{"formula": "tetragonal intermetallic TaPd", "sg": "P4/mmm", "xc": "DFT-HSE06", "volume of the unit cell [Å³]": 32.01, "number of formula units Z": 1}
{"formula": "orthorhombic ordered Hf₀.₅Ti₀.₅Si₂", "sg": "F222", "xc": "DFT-PBE", "cell volume (24 atoms) [Å³]": 366.3}
{"formula": "cubic ZrS₂ (zirconium disulfide)", "sg": "Fm-3m", "xc": "WC", "unit cell volume [Å³]": 237.7, "number of atoms in the cell": 12}
{"formula": "cubic K₂FeIO₆", "sg": "Fm-3m", "xc": "DFT-r2SCAN", "cell volume [Å³]": 482.0, "number of atoms in the cell": 40, "volume per atom [Å³]": 12.05}
{"formula": "tetragonal intermetallic MgLa₃Y₂", "sg": "P4/mmm", "xc": "optB88-vdW", "volume of the conventional unit cell [Å³]": 198.5, "number of formula units Z": 1}
{"formula": "tetragonal intermetallic Pt₂Al₃", "sg": "I4/mmm", "xc": "DFT-r2SCAN", "conventional cell volume (Z = 2) [Å³]": 147.3}
{"formula": "tetragonal intermetallic MnNi₂Be₂", "sg": "P4mm", "xc": "DFT-r2SCAN", "unit cell volume (Z = 4) [Å³]": 194.0}
{"formula": "In2TeSe", "sg": "R3m", "xc": "vdW-DF-C09", "cell volume (hexagonal axes) [Å³]": 393.2, "number of atoms in the cell": 12}
{"formula": "trigonal Hg₃Zn₃STe₅", "sg": "P3m1", "xc": "revPBE", "unit cell volume (Z = 1) [Å³]": 396.7}
{"formula": "monoclinic magnesium zinc cadmium sulfide (Mg₄ZnCdS₆)", "sg": "C2", "xc": "DFT-r2SCAN", "volume of the conventional unit cell (Z = 2) [Å³]": 428.2, "volume per atom [Å³]": 17.84}
{"formula": "monoclinic strontium calcium thallium arsenide (Sr₂CaTl₂As₄)", "sg": "C2/m", "xc": "PET-MAD-S 1.6 (machine-learned potential)", "cell volume (Z = 2) [Å³]": 498.4}
{"formula": "NaCl-type yttrium arsenide", "xc": "DFT-PBEsol", "cell volume (8 atoms) [Å³]": 190.1, "volume per atom [Å³]": 23.77}
{"formula": "orthorhombic hafnium tin oxide (HfSnO₄)", "sg": "Pnc2", "xc": "DFT-PBE", "unit cell volume [Å³]": 149.1, "number of atoms in the cell": 12}
{"formula": "monoclinic NaAsSe₂", "sg": "Cc", "xc": "DFT-r2SCAN", "volume of the conventional unit cell [Å³]": 429.4, "number of atoms in the cell": 16}
{"formula": "trigonal cesium lithium germanide (Cs₂Li₂Ge)", "sg": "P-3m1", "xc": "DFT-r2SCAN", "volume of the conventional unit cell [Å³]": 219.8, "number of formula units Z": 1}
{"formula": "rhombohedral intermetallic YVCo₃", "sg": "R-3m", "xc": "DFT-r2SCAN", "unit cell volume (hexagonal axes, 30 atoms) [Å³]": 467.1}
{"formula": "Ca2Zn3Se4Te", "sg": "Imm2", "xc": "DFT-r2SCAN", "conventional cell volume [Å³]": 568.4, "number of atoms in the cell": 20}
{"formula": "tetragonal intermetallic Au₄Sn", "sg": "I4/m", "xc": "BEEF-vdW", "volume of the conventional unit cell (10 atoms) [Å³]": 198.7, "volume per atom [Å³]": 19.87}
{"formula": "tetragonal intermetallic MoPt", "sg": "P4/nmm", "xc": "DFT-PBEsol", "cell volume (Z = 2) [Å³]": 60.52, "volume per atom [Å³]": 15.13}
{"formula": "bridgmanite (MgSiO3)", "sg": "Pnma", "xc": "MACE-MPA-0 (machine-learned potential)", "unit cell volume [Å³]": 168.8, "number of atoms in the cell": 20, "volume per atom [Å³]": 8.441}
{"formula": "Ag4Ti2SeSTe4", "sg": "Cm", "xc": "DFT-r2SCAN", "unit cell volume [Å³]": 686.2, "number of formula units Z": 2, "volume per atom [Å³]": 28.59}
{"formula": "trigonal NbWCN", "sg": "P3m1", "xc": "revPBE", "volume of the conventional unit cell [Å³]": 43.61, "number of formula units Z": 1}
{"formula": "monoclinic C₄H₉P₇", "sg": "P2₁/m", "xc": "HSE06+D3(BJ)", "cell volume [Å³]": 571.3, "number of atoms in the cell": 40}
{"formula": "Sn3GeO8", "sg": "Immm", "xc": "SevenNet-l3i5+D3(BJ) (machine-learned potential)", "unit cell volume [Å³]": 280.9, "number of formula units Z": 2}
{"formula": "tetragonal intermetallic Ti₃CoZn₂", "sg": "P4/mmm", "xc": "DFT-r2SCAN", "cell volume V [Å³]": 88.50, "number of formula units Z": 1}
{"formula": "hexagonal silver antimonide (AgSb)", "sg": "P-6m2", "xc": "DFT-PBEsol", "volume of the conventional unit cell (2 atoms) [Å³]": 44.17}
{"formula": "RuNbS4", "sg": "P-6m2", "xc": "DFT (LDA)", "volume of the unit cell [Å³]": 103.9, "number of formula units Z": 1, "volume per atom [Å³]": 17.31}
{"formula": "tetragonal tin titanium oxide (SnTiO₄)", "sg": "I4₁md", "xc": "rigid-ion Morse (force field)", "unit cell volume [Å³]": 269.4, "number of formula units Z": 4}
{"formula": "trigonal ZrNbCAs", "sg": "P3m1", "xc": "DFT-r2SCAN", "unit-cell volume (Z = 4) [Å³]": 244.8, "volume per atom [Å³]": 15.30}
{"formula": "rock-salt strontium sulfide", "sg": "Fm-3m", "xc": "OFR2", "unit-cell volume [Å³]": 214.0, "number of formula units Z": 4}
{"formula": "tetragonal intermetallic FePt₁₂In₃", "sg": "P4/mmm", "xc": "DFT-r2SCAN", "cell volume V [Å³]": 252.9, "number of atoms in the cell": 16, "volume per atom [Å³]": 15.81}
{"formula": "GaN", "sg": "P42/mnm", "xc": "DFT-PBEsol", "volume of the conventional unit cell [Å³]": 95.24, "number of formula units Z": 4}